{"compound": "As2O5", "space_group": "P41212", "system": "Sb on As's site, site 4a at 0.1 0.1 0, in equilibrium with the phases into which the crystal would decompose", "method": "r2SCAN with HSE06 band edges", "E_form at the VBM (q = 0) [eV]": 0.26}
{"compound": "BaTe3", "space_group": "P-42_1m", "system": "tellurium vacancy defect (VTe), site 4e, (x, y, z) = (0.2, 0.7, 0.5), μ limit with the lowest defect E_form", "method": "r2SCAN+rVV10 with HSE06 band edges", "remark": "further charges may be stable", "E_form at the VBM (q = +2) [eV]": 0.26, "E_form at the VBM (q = 0) [eV]": 0.94, "E_form at the VBM (q = -1) [eV]": 2.33, "E_form at the VBM (q = -2) [eV]": 3.48}
{"compound": "CaB2C2", "space_group": "I4/mcm", "system": "vanadium atom occupying a calcium lattice site, in the growth environment that most promotes this defect", "method": "r2SCAN with HSE06 band edges", "E_form at the VBM (q = +3) [eV]": 3.55, "E_form at the VBM (q = +2) [eV]": 2.65, "E_form at the VBM (q = +1) [eV]": 2.65, "E_form at the VBM (q = 0) [eV]": 3.10}
{"compound": "Ba2NdSbO6", "space_group": "R-3", "system": "silicon atom occupying an antimony lattice site (SiSb), in the growth environment that most promotes this defect", "method": "r2SCAN with HSE06 band edges", "remark": "further charges may be stable", "E_form at the VBM (q = 0) [eV]": 3.45, "E_form at the VBM (q = -1) [eV]": 4.97}
{"compound": "cubic ZrOS", "system": "iron atom occupying a zirconium lattice site (FeZr), in the growth environment that most promotes this defect", "method": "r2SCAN with HSE06 band edges", "E_form at the VBM (q = +3) [eV]": 2.31, "E_form at the VBM (q = +2) [eV]": 2.35, "E_form at the VBM (q = +1) [eV]": 3.18, "E_form at the VBM (q = 0) [eV]": 3.43, "E_form at the VBM (q = -1) [eV]": 3.99, "E_form at the VBM (q = -2) [eV]": 6.37}
{"compound": "BaSe2", "space_group": "C2/c", "system": "nitrogen atom occupying a selenium lattice site (NSe), in the growth environment that most promotes this defect", "method": "r2SCAN+rVV10 with HSE06 band edges", "E_form at the VBM (q = +1) [eV]": 3.46, "E_form at the VBM (q = 0) [eV]": 4.12, "E_form at the VBM (q = -1) [eV]": 5.26}
{"compound": "BaZn2(PO4)2", "space_group": "P2_1/c", "system": "potassium atom occupying a barium lattice site (KBa), in the growth environment that most promotes this defect", "method": "r2SCAN with HSE06 band edges", "remark": "further charges may be stable", "E_form at the VBM (q = 0) [eV]": 1.16, "E_form at the VBM (q = -1) [eV]": 2.79}
{"compound": "BaMgTe2", "space_group": "Pnma", "system": "Ba on Mg's site, in the growth that favours it most", "method": "r2SCAN+rVV10 with HSE06 band edges", "E_form at the VBM (q = 0) [eV]": 1.27}